{"compound": "Sc2VTe5", "space_group": "C2", "method": "r2SCAN+rVV10", "magnetic moment per formula unit [μB]": 0.00}
{"compound": "(POBr3)(Br2)", "space_group": "P21/m", "method": "r2SCAN+D4", "magnetic moment per formula unit [μB]": 0.00}
{"compound": "Sr6CoRuSi", "space_group": "Cmcm", "method": "r2SCAN meta-GGA", "magnetic moment per formula unit [μB]": 0.00}
{"compound": "Mg2HgCdS4", "space_group": "I-42m", "method": "HSE06 hybrid DFT", "magnetic moment per formula unit [μB]": 0.00}
{"compound": "ZrTa2VS8", "space_group": "P2/m", "method": "HSE03", "remark": "another spin order may be lower", "magnetic moment per formula unit [μB]": 1.70}
{"compound": "Cs2GeF6 (caesium hexafluorogermanate)", "space_group": "Fm-3m", "method": "r2SCAN meta-GGA", "magnetic moment per formula unit [μB]": 0.00}
{"compound": "Co2V2O7 (cobalt(II) pyrovanadate)", "space_group": "C2/c", "method": "WC", "remark": "other calculations of this phase find no net moment", "magnetic moment per formula unit [μB]": 6.00}
{"compound": "TaI3Br", "space_group": "P-1", "method": "r2SCAN+rVV10", "magnetic moment per formula unit [μB]": 0.00}
{"compound": "MgAl2Ge2O8", "space_group": "P-1", "method": "r2SCAN+rVV10", "magnetic moment per formula unit [μB]": 0.00}
{"compound": "CoPt7", "space_group": "Fm-3m", "method": "PBEsol+SOC", "magnetic moment per formula unit [μB]": 3.38}
{"compound": "Y2Rh3Cu", "space_group": "R-3m", "method": "MS2", "magnetic moment per formula unit [μB]": 0.00}
{"compound": "Hf3Al3N", "space_group": "Fd-3m", "method": "r2SCAN meta-GGA", "magnetic moment per formula unit [μB]": 0.00}
{"compound": "VPt3", "space_group": "Pm-3m", "method": "DFT (PBEsol)", "magnetic moment per formula unit [μB]": 1.25}
{"compound": "Fe2Zn3Ge", "space_group": "P63/mmc", "method": "r2SCAN meta-GGA", "remark": "another spin order may be lower", "magnetic moment per formula unit [μB]": 5.51}
{"compound": "RbHoSe2", "space_group": "R-3m", "method": "DFT (PBE)", "remark": "4f moments left out", "magnetic moment per formula unit [μB]": 0.00}
{"compound": "TlAgSe", "space_group": "Pnma", "method": "r2SCAN meta-GGA", "magnetic moment per formula unit [μB]": 0.00}